According to PBE, rock-salt YAs has a unit cell volume (Z = 4) of 197.4 Å³.

At the r2SCAN level, Sc3UN4 [I4/mmm] shows a unit cell volume (16 atoms) of 196.3 Å³.

At the r²SCAN+rVV10 level, SrTeO4 [Pbcn] shows a unit cell volume (Z = 4) of 365.5 Å³.

According to PET-MAD-S 1.6 (machine-learned potential), BaPbTi2O6 [P4/mmm] has a unit cell volume of 124.3 Å³ and a number of formula units Z of 1.

According to SevenNet-l3i5 (machine-learned potential), Na2TaSbO6 [R-3] has a unit cell volume (hexagonal axes) of 361.5 Å³ and a number of atoms in the cell of 30.

At the r²SCAN+rVV10 level, CsNa2CuBr4 [Cmcm] shows a unit cell volume of 927.7 Å³ and a number of formula units Z of 4.

At the PBEsol level, Sc6Ag2Ga3Sn [I4mm] shows a unit cell volume (Z = 2) of 460.5 Å³.

According to PET-OMat-S (machine-learned potential), Hf2SnSiO8 [Cmm2] has a unit cell volume of 273.9 Å³, a number of formula units Z of 2 and a volume per atom of 11.41 Å³.

According to r2SCAN, LuSn2NbO6 [R-3] has a unit cell volume (hexagonal axes, Z = 3) of 423.0 Å³ and a volume per atom of 14.10 Å³.

According to r2SCAN, Zr4PdAu [P4/mmm] has a unit cell volume (Z = 1) of 123.5 Å³.

According to PBEsol, TiPdSn [P63/mmc] has a unit cell volume (Z = 2) of 102.6 Å³ and a volume per atom of 17.10 Å³.

According to PBEsol, CsMgAgS2 [Cmme] has a unit cell volume of 529.0 Å³, a number of atoms in the cell of 20 and a volume per atom of 26.45 Å³.

According to r2SCAN, MgZr2ScRu2 [P4mm] has a unit cell volume of 113.8 Å³ and a number of formula units Z of 1.

According to r2SCAN, Ba2PdSe [R-3m] has a unit cell volume (hexagonal axes) of 428.0 Å³ and a number of formula units Z of 3.

At the r²SCAN+D4 level, SbAs [R-3m] shows a unit cell volume (hexagonal axes) of 337.8 Å³ and a number of atoms in the cell of 12.

At the PBEsol level, NaLa2TlS4 [P2/m] shows a unit cell volume (8 atoms) of 214.3 Å³.